[r2SCAN with HSE06 band edges] ZnAu₂F₈ [P2₁/c], Al replacing Zn (remark: further charges may be stable): FWHM at 300 K of the luminescence from hole capture by a centre of charge 0 = 0.37 eV
[r2SCAN with HSE06 band edges] Sc(TeO3)F [Pnna], F on O's site, site 8e at 0.06 0.55 0.59: FWHM at 300 K of the luminescence from hole capture by a centre of charge 0 = 0.79 eV